First-principles data

Compound & Space group & Theory & Density [g/cm³] & Energy above competing phases [meV/atom] & Cohesive energy [eV/atom] & States at Fermi level [per eV per atom] \\
\hline
CaIn$_5$N$_2$ & P-3m1, trigonal & r2SCAN+rVV10 & 6.80 & 34 & 3.49 & 0.16 \\